First-principles data

LaTa₃O₉ in Pnma, interstitial O, at the allowed chemical potentials that minimize its formation energy by r2SCAN with HSE06 band edges => formation energy with Fermi level at valence band top (charge +2) 1.12 eV, formation energy with Fermi level at valence band top (charge +1) 1.12 eV, formation energy with Fermi level at valence band top (charge 0) 2.23 eV, formation energy with Fermi level at valence band top (charge -1) 4.42 eV, formation energy with Fermi level at valence band top (charge -2) 5.35 eV
Ca₂Ni₄PdAs₃ in P4̄m2 by r²SCAN (remark: metallic, and in good metals electrons carry most of the heat) => bulk over shear modulus 3.32, longitudinal sound speed 4.94 km/s, transverse sound speed 2.29 km/s, mean sound speed 2.58 km/s, Debye temperature 304 K, minimum lattice thermal conductivity 0.83 W/(m K)
Mg2TeSe in R3m by r²SCAN => electronic permittivity 4.67
ZnSc₂O₄ spinel, temperature: 300, grain: 20, mass of: Sc, mass: 102.9 by Boltzmann equation in r2SCAN, with Sc's mass set to 102.9 => share of the lattice thermal conductivity that is tunnelling between modes at 300 K by the Boltzmann equation in r2SCAN, with one element's mass changed 3.21 %, share of the heat-carrying phonons' scattering that is by four-phonon collisions at 300 K by the Boltzmann equation in r2SCAN, with one element's mass changed 5.4 %, free path beyond which half of the heat is carried at 300 K by the Boltzmann equation in r2SCAN, with one element's mass changed 116.1 nm, lattice thermal conductivity along a at 300 K by the Boltzmann equation in r2SCAN, with one element's mass changed 14.65 W/(m K), lattice thermal conductivity along b at 300 K by the Boltzmann equation in r2SCAN, with one element's mass changed 14.65 W/(m K), lattice thermal conductivity along c at 300 K by the Boltzmann equation in r2SCAN, with one element's mass changed 14.65 W/(m K)
HfTeO₅ in C2/c, at 300 kelvin by r²SCAN => lattice thermal conductivity (a) 18 W/(m K), lattice thermal conductivity (b) 9.4 W/(m K), lattice thermal conductivity (c) 8.1 W/(m K)
TaV2Rh in P42/mmc by r²SCAN => formation energy -0.29 eV/atom
TiNiAl₂ in P4/mmm by r²SCAN => elastic constant (C11) 223 GPa, elastic constant (C12) 94.7 GPa, elastic constant (C13) 115 GPa, elastic constant (C33) 197 GPa, elastic constant (C44) 131 GPa, elastic constant (C66) 95.3 GPa
Y₂Pt₄Ga₃Si in P4̄m2 by r²SCAN => interband ε2 (0.5 eV) 80, interband ε2 (0.75 eV) 60, interband ε2 (1 eV) 45, interband ε2 (1.25 eV) 35, interband ε2 (1.5 eV) 23, interband ε2 (2 eV) 14
Rh3IrAl4 in Pmmm by r²SCAN => formation energy -1.14 eV/atom
Sr₂MgTe₃ in Pnma by r2SCAN+rVV10 shifted to the HSE06 gap => refractive index at long wavelengths 2.43, electronic permittivity 5.91, refractive index at 589 nm 2.61, birefringence at long wavelengths 0.033, birefringence at 589 nm 0.049, onset of direct absorption at 1 per μm 2.94 eV
Ta2Be3Al in P63/mmc by r²SCAN => quadrupole coupling size (Be) 0.336 MHz, highest NQR line (Be) 0.170 MHz, field gradient Vzz (Al) 2.48 ×10²¹ V/m², field gradient's asymmetry (Al) 0.00, quadrupole coupling size (Al) 8.79 MHz, highest NQR line (Al) 2.64 MHz
potassium metaborate (KBO₂) in I4̄2d by SCAN+rVV10 => electron effective mass 0.49 m_e